Computed values

compound & symmetry & system & theory & remark & result \\
\hline
cubic BP(110)/cubic AlAs(110) heterostructure & - & - & r2SCAN+rVV10 with HSE06 band edges & - & valence-band offset (BP minus AlAs) 0.45 eV; conduction-band offset (BP minus AlAs) 0.42 eV \\
monoclinic SrLaO$_{2}$(O$_{2}$) & Cm & (100) slab, top layer O, then O, O and La, from the bulk band edges & DFT-r2SCAN & - & surface ionization potential 5.83 eV \\
wurtzite CdSe & P63mc & self-trapped hole & r2SCAN+rVV10 & no self-trapped carrier was found & polaron stabilization energy 0.00 eV \\
rhombohedral K$_{4}$Ho$_{3}$BiTe$_{8}$ & R$\bar{3}$m & - & r2SCAN+rVV10 shifted to the HSE06 gap & - & long-wavelength refractive index 2.66; electronic dielectric constant 7.06; refractive index at a wavelength of 589 nm 3.03; optical birefringence (λ → ∞) 0.234; Δn(589 nm) 0.441; threshold energy for direct absorption of 1 per micrometer 2.42 eV \\